Within LDA, LiIrIn2 [Fm-3m, No. 225] is found to have a volume of the conventional unit cell (16 atoms) of 258.9 Å³.
Within SOGGA, LaB2C [R-3m, No. 166] is found to have a volume of the unit cell (hexagonal axes) of 448.9 Å³ and a number of atoms in the cell of 36.
Within r²SCAN, orthorhombic lithium superoxide is found to have a unit cell volume of 53.88 Å³ and a number of atoms in the cell of 6.
Within LDA, Al3B5N8 [Pm] is found to have a conventional cell volume of 165.5 Å³ and a number of formula units Z of 1.